With r2SCAN+U, we obtain for Na₂CoSi₄O₁₀ (space group P1̄, No. 2) a mean atomic volume of 12.8 Å3/atom.
Calculations on B6S (space group Pmna) with r2SCAN+rVV10 yield a shear modulus μ of 150 GPa and a Young modulus of 342 GPa.